Computed values

crystal & space group & system & theory & remark & result \\
\hline
BrF3Th & Pnma & - & r²SCAN shifted to the HSE06 gap & - & RI (long-wavelength limit) 1.81; optical permittivity ε_opt 3.27; real part of the complex refractive index at 589 nm 1.84; static electronic birefringence 0.054; Δn at 589 nm 0.058; Abbe number 41 \\
Co2NiSc4Zn & R-3m & - & r²SCAN & - & a 4.476 angstrom; cell length c 21.98 angstrom; mass density 5.510 g/cm³; mean NN distance 2.695 angstrom; shortest center-to-vertex distance in the Ni coordination polyhedron 2.678 angstrom; longest Ni–neighbour distance in the first coordination sphere 2.723 angstrom \\
wurtzite gallium nitride & - & point defect Co_Ga & HSE06 & - & zero-phonon transition energy for electron capture by the q = 0 defect 1.74 eV; E_rel (e⁻ capture at q = 0) 0.50 eV; ⟨ħω⟩ (e⁻ capture, initial q = 0) 77 meV; lower bound to the Huang-Rhys S factor for electron capture at a centre in charge state 0 6.4; classical NMP barrier (e⁻ capture, initial charge state 0) 0.77 eV; vertical emission energy for radiative electron capture by the 0 state 1.24 eV \\
hexagonal Ti(10-11) on a cubic KH(100) substrate & - & - & r²SCAN+rVV10 & this method failed a lab check: work of separation & interface separation energy 1.26 J/m² \\
Fe3GeZr2 & P63/mmc & neutral point defect Vac_Zr, relative to the pure elements, supercell of 36 atoms & MS-B86bl & doubtful: it includes the strain energy of another functional's geometry & formation energy 3.05 eV \\
Al3LaO7Sr & Cmm2 & - & GW (G₀W₀@r²SCAN) & - & calculated minimum vertical gap between the valence and conduction bands 7.37 eV; quasiparticle residue at the top of the valence band 0.79; quasiparticle residue at the bottom of the conduction band 0.85; calculated band gap in the presence of spin-orbit coupling 7.18 eV; calculated direct gap Eg,dir with spin-orbit coupling included 7.37 eV \\
Cs2GaLiP2 & Ibam & - & r²SCAN+rVV10 & The free layer's ionisation energy lies outside the usual range, so it may be wrong & exfoliation energy 19.7 meV/Å^2; E_exf per atom 64 meV/atom; monolayer ionization potential 1.32 eV; single-layer electron affinity 0.94 eV; layer thickness between outermost atomic planes 5.82 angstrom \\
Rh5TiZr6 & Immm & - & r²SCAN & - & average Bader volume per Zr atom 14.4 Å^3; average Bader volume per Ti atom 13.9 Å^3; average Bader volume per Rh atom 23.1 Å^3 \\
SiO2(100) (P41212) on a cubic LiF(100) substrate & - & - & r²SCAN+rVV10 & - & minimum distance across the interface d_min 1.65 angstrom \\
Bi3ScTi3O12 & Pc & - & r²SCAN & - & average volume per atom 12.4 Å³/atom \\
boron monoselenide & R-3m & - & rev-vdW-DF2 & - & formation energy -0.16 eV atom⁻¹ \\
a-ZnO-GeO2-In2O3-SnO2 (23.7 mol% GeO2, 7.5 mol% In2O3 and 6.5 mol% SnO2, balance ZnO) & - & - & r²SCAN+rVV10 & a learned potential made the glass & high-frequency relative permittivity (ε∞) 3.90; εs 12.6 \\